Computed values

AgCuZnSiTe₄ (I-4, No. 82), H interstitial (Hᵢ), Δμ at the growth limit of lowest defect ΔHf
functional: r2SCAN+rVV10 with HSE06 band edges
formation energy at the VBM for charge state +1: 1.48 eV
formation energy at the VBM for charge state -1: 1.99 eV